First-principles data

- Hf0.25Zr0.75SiO4 [I41/amd], random alloy: HSE calculated band-gap energy 6.56 eV
- K2PbCr2O8 [R-3m]: r²SCAN NN Cr–O separation 1.62 Å, NN Pb–O separation 2.59 Å, NN K–O separation 2.61 Å
- Ce2ThS5 [Pnma]: r²SCAN volume per atom 23.9 Å3/atom
- AlH2Cl3 [Cmcm]: r2SCAN+rVV10 magnitude of the H quadrupole coupling constant 0.219 MHz, highest H NQR frequency 0.166 MHz
- Zr12AuIn3 [P4/mmm]: r²SCAN perceptual lightness L* 81, a* value 0.00, b* coordinate in CIELAB colour space 5, CIELAB chroma C* 5
- Y3Mg3PdCuZn [P-6]: r²SCAN ρλ product along the least favorable axis 23.3 ×10⁻¹⁶ Ω m²
- Ca2YIrO6 [P21/c]: r²SCAN 4d orbital population per Y atom (occupied states) 1.3, occupied Y 4d band centre relative to E_F -4.10 eV, 5d orbital population per Ir atom (occupied states) 6.3, occupied Ir 5d band centre relative to E_F -4.67 eV, 2p orbital population per O atom (occupied states) 5.0, occupied O 2p band centre relative to E_F -3.67 eV
- BaBiSb [P21/m]: r2SCAN+rVV10 elastic modulus c11 57.2 GPa, elastic modulus c12 28.8 GPa, elastic modulus c13 25.7 GPa, elastic modulus c22 62.0 GPa, elastic modulus c23 17.9 GPa, elastic modulus c33 38.7 GPa